Task: estimate the DFT (r2SCAN) result for FeSb2O6 [P42/mnm, no. 136].
Answer: elastic shear modulus 97 GPa and modulus of elasticity in tension 250 GPa

Q: What does DFT (r2SCAN) give for Mg3MnCo8 [R3m]?
A: The elastic shear modulus is 61.4 GPa, the modulus of elasticity in tension is 160 GPa, the ν is 0.30, the density is 6.38 g/cm^3, the inverse volume compressibility is 135 GPa and the universal anisotropy index A^U is 0.28.

Task: estimate the DFT (r2SCAN) result for CaIrGe2 [Cmcm, no. 63].
Answer: elastic shear modulus 22.8 GPa, modulus of elasticity in tension 63.4 GPa, ν 0.39, density 7.84 g/cm^3 and inverse volume compressibility 91.3 GPa

Task: estimate the DFT (r2SCAN) result for V3Co20B6 [Fm-3m, no. 225].
Answer: elastic shear modulus 116 GPa, modulus of elasticity in tension 301 GPa, ν 0.29, density 8.30 g/cm^3, inverse volume compressibility 240 GPa and universal anisotropy index A^U 0.04

Q: What does DFT (r2SCAN) give for Ag3PSe4 [Pmn21]?
A: The elastic shear modulus is 13 GPa and the modulus of elasticity in tension is 34 GPa.

Q: What does DFT (r2SCAN) give for SrCu3Se3 [R-3, no. 148]?
A: The elastic shear modulus is 20.8 GPa, the modulus of elasticity in tension is 55.2 GPa, the ν is 0.33, the density is 5.64 g/cm^3, the inverse volume compressibility is 53.7 GPa and the universal anisotropy index A^U is 1.2.

Task: estimate the DFT (r2SCAN) result for Nb12Sn3Sb [Pmmm, no. 47].
Answer: elastic shear modulus 45.6 GPa, modulus of elasticity in tension 126 GPa, ν 0.38, density 8.89 g/cm^3, inverse volume compressibility 173 GPa and universal anisotropy index A^U 0.14

Task: estimate the DFT (r2SCAN) result for RaTa7O9 [P4/mmm, no. 123].
Answer: elastic shear modulus 148 GPa and modulus of elasticity in tension 366 GPa

Task: estimate the DFT (r2SCAN) result for YIrAl [P-62m, no. 189].
Answer: elastic shear modulus 38 GPa and modulus of elasticity in tension 104 GPa

Q: What does DFT (r2SCAN) give for Ti8Al2SbN4 [Pmm2]?
A: The elastic shear modulus is 90 GPa and the modulus of elasticity in tension is 224 GPa.

Task: estimate the r2SCAN+rVV10 result for CuInSiSe4 [I-4, no. 82].
Answer: elastic shear modulus 21 GPa and modulus of elasticity in tension 54 GPa

Task: estimate the DFT (PBEsol) result for NiPd2Cd [P4/mmm, no. 123].
Answer: elastic shear modulus 50 GPa and modulus of elasticity in tension 137 GPa

Task: estimate the DFT (r2SCAN) result for calcium selenite [P21/c, no. 14].
Answer: elastic shear modulus 36 GPa and modulus of elasticity in tension 91 GPa

Q: What does DFT (r2SCAN) give for ThScAl [I4/mmm, no. 139]?
A: The elastic shear modulus is 22 GPa and the modulus of elasticity in tension is 60 GPa.

Q: What does DFT (r2SCAN) give for ZnSiSb2 [I-42d]?
A: The elastic shear modulus is 35 GPa and the modulus of elasticity in tension is 87 GPa.

Task: estimate the r2SCAN+rVV10 result for LiHgGaTe3 [C2221, no. 20].
Answer: elastic shear modulus 14 GPa and modulus of elasticity in tension 37 GPa